DFT results

Calculations on Ho5Au2Sb (I4/mcm) with r2SCAN meta-GGA yield a V_zz(Sb) of -6.02 ×10²¹ V/m², a η of the EFG at Sb of 0.00, a magnitude of C_Q(Sb) of 79.0 MHz and a position of the highest-frequency peak in the antimony NQR spectrum of 23.7 MHz.
With r2SCAN+rVV10, we obtain for Co3RhSe8 (C2/m, monoclinic) a V_zz(Rh) of 0.91 ×10²¹ V/m² and a η of the EFG at Rh of 0.51.
With r2SCAN+rVV10, we obtain for C6H8KNO4 (C2/c, monoclinic) a V_zz(K) of 1.53 ×10²¹ V/m², a η of the EFG at K of 0.71, a magnitude of C_Q(K) of 2.23 MHz, a position of the highest-frequency peak in the potassium NQR spectrum of 1.21 MHz, a V_zz(N) of 2.56 ×10²¹ V/m² and a η of the EFG at N of 0.34.
Calculations on InNb4Ti (Cmmm, orthorhombic) with r2SCAN meta-GGA yield a V_zz(Ti) of 2.79 ×10²¹ V/m², a η of the EFG at Ti of 0.48, a magnitude of C_Q(Ti) of 16.7 MHz, a position of the highest-frequency peak in the titanium NQR spectrum of 3.48 MHz, a V_zz(In) of 6.91 ×10²¹ V/m² and a η of the EFG at In of 0.19.
With r2SCAN meta-GGA, we obtain for Mn2GeC (P63/mmc) a V_zz(Mn) of -1.23 ×10²¹ V/m², a η of the EFG at Mn of 0.00, a magnitude of C_Q(Mn) of 9.82 MHz, a position of the highest-frequency peak in the manganese NQR spectrum of 2.95 MHz, a V_zz(Ge) of -14.8 ×10²¹ V/m² and a η of the EFG at Ge of 0.00.
Calculations on Cu5SnTh (Pnma, orthorhombic) with r2SCAN meta-GGA yield a V_zz(Th) of 1.88 ×10²¹ V/m², a η of the EFG at Th of 0.96, a magnitude of C_Q(Th) of 142 MHz, a position of the highest-frequency peak in the thorium NQR spectrum of 37.7 MHz, a V_zz(Sn) of -8.76 ×10²¹ V/m² and a η of the EFG at Sn of 0.08.
Calculations on Cd5(PO4)3Cl (P63/m) with r2SCAN meta-GGA yield a V_zz(P) of 1.05 ×10²¹ V/m², a η of the EFG at P of 0.27, a V_zz(Cl) of -14.1 ×10²¹ V/m², a η of the EFG at Cl of 0.00, a magnitude of C_Q(Cl) of 27.9 MHz and a position of the highest-frequency peak in the chlorine NQR spectrum of 14.0 MHz.
Calculations on Mo(S2O5)(SO4) (Cc) with r2SCAN+U yield a V_zz(Mo) of 13.3 ×10²¹ V/m², a η of the EFG at Mo of 0.13, a magnitude of C_Q(Mo) of 7.07 MHz and a position of the highest-frequency peak in the molybdenum NQR spectrum of 2.11 MHz.